CuAl6 (space group C2/m) by DFT (r2SCAN) => minimum distance from Al to its nearest neighbors 2.584 Å, d_max from Al to its first coordination shell 2.850 Å